Calculated properties

Compound	Space group	Case	Theory	Frequency ω at which the normalized cumulative κ_L reaches 50% [1/cm]	Frequency ω at which the normalized cumulative κ_L reaches 90% [1/cm]
γ-FeO(OH)	Cmc21, No. 36	600 K	r2SCAN+U+rVV10	80	270